formula  symmetry  method  maximum integrated spin magnetization within an atomic sphere [μ_B]
W$_2$AgSrO$_8$  P$\bar{1}$  r2SCAN  0.39